Calculated properties

With r2SCAN + spin-orbit coupling, we obtain for W2MoSe4S2 (P3m1) a magnitude of the conduction-band spin splitting of 18 meV.